Computed values

1. Mn₈Ga₂Al₇Sn (P4/nmm, #129): DFT-r2SCAN conventional cell volume (36 atoms) 539.3 Å³
2. TiNbMn₂Ga (I4mm, #107): DFT-r2SCAN conventional cell volume (10 atoms) 144.7 Å³, volume per atom 14.47 Å³
3. Ta₄RhB₄ (Immm, #71): DFT-PBE conventional cell volume 210.8 Å³, number of formula units Z 2, volume per atom 11.71 Å³
4. TeAt (P1̄, #2): rVV10 conventional cell volume 196.5 Å³, number of formula units Z 2
5. Ce₂N₂Se (P3̄m1, #164): DFT-r2SCAN conventional cell volume 93.40 Å³, number of formula units Z 1, volume per atom 18.68 Å³
6. vacancy-ordered double perovskite Cs₂WCl₆ (Fm3̄m, #225): DFT-PBEsol conventional cell volume 1024 Å³, number of formula units Z 4, volume per atom 28.44 Å³
7. ZrTaRh2 (P4/mmm): SevenNet-0 (machine-learned potential) (remark: doubtful: it relaxed to a cell whose proportions differ from the given one's by over 8%) conventional cell volume (Z = 1) 70.20 Å³, volume per atom 17.55 Å³
8. rhombohedral Sb₂Te₃ (R3̄m, #166): rVV10 conventional cell volume (hexagonal axes, Z = 3) 515.4 Å³
9. SnTiO₄ (F4̄3m, #216): DFT-PBE conventional cell volume (24 atoms) 652.6 Å³
10. HfAuGa (P-6m2): r2SCAN+SOC (remark: doubtful: it relaxed to a cell whose proportions differ from the given one's by over 8%) conventional cell volume (Z = 2) 108.2 Å³
11. BaV₂O₆ (P3̄1m, #162): DFT-r2SCAN conventional cell volume (9 atoms) 122.6 Å³
12. LaScGa2 (Cmmm): PET-MAD-S 1.6 (machine-learned potential) conventional cell volume 179.3 Å³, number of formula units Z 2
13. Na2CrF4 (P21/c): r2SCAN+U conventional cell volume 177.0 Å³, number of formula units Z 2, volume per atom 12.64 Å³
14. TiSiC2 (P63mc): DFT-PBE conventional cell volume 94.71 Å³, number of formula units Z 2
15. AgYTe₂ (I4̄2d, #122): TM conventional cell volume 576.2 Å³, number of atoms in the cell 16
16. Sc₅Ga₃ (P6₃/mcm, #193): revTPSS conventional cell volume 329.3 Å³, number of atoms in the cell 16
17. GaAl₄N₂Sb₃ (I4̄m2, #119): DFT-HSE06 conventional cell volume (20 atoms) 388.7 Å³
18. ScCuSn (P63mc): r2SCAN+rVV10 conventional cell volume 113.0 Å³, number of formula units Z 2, volume per atom 18.84 Å³
19. Pt₂SeSTe₂ (P3m1, #156): PBE+D3(BJ) conventional cell volume 125.8 Å³, number of formula units Z 1, volume per atom 20.96 Å³
20. PtGe₃O₈ (C2/c, #15): DFT-r2SCAN conventional cell volume (Z = 4) 457.9 Å³
21. WSn2S3Se3 (P3m1): DFT (LDA) conventional cell volume (Z = 1) 191.6 Å³, volume per atom 21.29 Å³
22. Y₂H₂ClI₃ (P3m1, #156): r2SCAN+D3(BJ) conventional cell volume 198.7 Å³, number of atoms in the cell 8
23. HoBeSi (P6₃/mmc, #194): DFT-r2SCAN conventional cell volume (Z = 2) 103.0 Å³, volume per atom 17.17 Å³
24. Cd₂Be₄S₅Se (R3m, #160): DFT-PBEsol conventional cell volume (hexagonal axes) 640.5 Å³, number of atoms in the cell 36